Simulation summary

We ran hybrid DFT (HSE06) on orthorhombic BeSiN₂ and found that its unit cell volume (16 atoms) is 132.5 Å³. We ran DFT (r2SCAN) on Ga₂AlAs₃ [P3m1] and found that its volume of the unit cell (6 atoms) is 136.8 Å³. When K₃Bi₃SnO₈ [R3̄m] is calculated with DFT (r2SCAN), the cell volume V (hexagonal axes) is 801.0 Å³ and the number of atoms in the cell is 45. We ran DFT (r2SCAN) on Nb₁₁W [Cmmm] and found that its conventional cell volume is 427.3 Å³ and its number of formula units Z is 2.